Simulation summary

We ran PBEsol on Fe2Ga in Cmmm and found that its volume of the unit cell is 72.34 Å³ and its number of formula units Z is 2.

We ran r2SCAN on cubic lanthanum cobaltate in #221 and found that its volume of the unit cell (Z = 1) is 55.43 Å³.

We ran HSE06 on B2 CoFe and found that its volume of the unit cell (Z = 1) is 23.62 Å³.

When WVS4 in Cm is calculated with rev-vdW-DF2, the volume of the unit cell (Z = 2) is 207.6 Å³.

When Ge3SiC2 in P3m1 is calculated with r2SCAN+rVV10, the volume of the unit cell is 91.96 Å³, the number of formula units Z is 1 and the volume per atom is 15.33 Å³.

When Al3InP2Sb2 in Cm is calculated with PBEsol, the volume of the unit cell is 409.5 Å³, the number of formula units Z is 2 and the volume per atom is 25.59 Å³.

We ran PBEsol on SrCa₂CO in #156 and found that its volume of the unit cell (Z = 1) is 122.9 Å³.

When Pb₃ZnHg₂Te₆ in #65 is calculated with PBEsol, the volume of the unit cell (24 atoms) is 708.1 Å³ and the volume per atom is 29.50 Å³.